Computed values

Crystal	Space group	Case	experimental value	Method	Result
Nb₂C	Pnma, orthorhombic	-	-	HISS	D(E) averaged from about 0.4 eV below to about 0.4 eV above EF 0.192 states/eV per atom
NaCoMnSe₃	P2₁/m, monoclinic	-	-	r2SCAN meta-GGA	Vzz at the Na nucleus 0.51 ×10²¹ V/m²; sodium electric field gradient (EFG) asymmetry parameter 0.73; abs(CQ) for Na 1.27 MHz; Na NQR frequency ν_NQR (highest line) 0.689 MHz; Vzz at the Co nucleus 3.79 ×10²¹ V/m²; cobalt electric field gradient (EFG) asymmetry parameter 0.64
TlCuCrS₃	P2₁/m, monoclinic	-	-	HSE06 hybrid DFT	theoretical energy band gap 0.00 eV
Na₂Te	Fm3̄m, cubic	-	formation enthalpy -82 kcal/mol (CaF2 type, 298 K)	r2SCAN+rVV10	formation enthalpy -1.10 eV atom⁻¹
RbScTe₂	P6₃/mmc, hexagonal	-	-	r2SCAN shifted to the HSE06 gap+SOC	refractive index perpendicular to the c axis at 589 nm 3.41; index of refraction for c-polarized light (589 nm) 2.76
Ba5I2O12	Pnma	-	-	r2SCAN shifted to the HSE06 gap	n∞ 1.86; high-frequency relative permittivity 3.46; refractive index at a wavelength of 589 nm 1.89; birefringence Δn at long wavelengths 0.009; birefringence at a wavelength of 589 nm 0.009; Abbe value 46
In₃Ga₃PAs₅	Pm, monoclinic	neutral antisite indium on the gallium sublattice (site 2 of 3), cell size N_atoms = 24	-	vdW-DF2	theoretical highest occupied to lowest unoccupied eigenvalue gap 0.000 eV
Ni₁₇O₄(AsO₆)₂(AsO₄)₄	P2/m, monoclinic	-	-	r2SCAN+U	nearest-neighbour bond length d(As–O) 1.68 Å; nearest-neighbour bond length d(Ni–O) 1.98 Å